NaLiNb2N4 (R-3m) by r2SCAN -> ε_∞ 9.58, frequency of the softest optical mode at the Brillouin-zone center -120 1/cm, highest Γ-point phonon frequency including LO–TO splitting 671 1/cm
SrTiN2 (P4/nmm) by r2SCAN -> ε_∞ 7.25, frequency of the softest optical mode at the Brillouin-zone center 113 1/cm, highest Γ-point phonon frequency including LO–TO splitting 848 1/cm